Calculated properties

| crystal | symmetry | functional | E_hull [meV/atom] | E_coh [eV per atom] | ρ [g/cm3] | heat of formation with spin-orbit effects included [eV per atom] |
|---|---|---|---|---|---|---|
| KPb2CeSe4 | P2/m | r2SCAN+rVV10 | 62 | 4.07 | 6.38 | -1.208 |